Computed values

r²SCAN gives LaPd4Cu (space group P-6m2) a CIE L* of 82, a CIE a* of -2, a b* of 4 and a chroma (C*ab) of 4.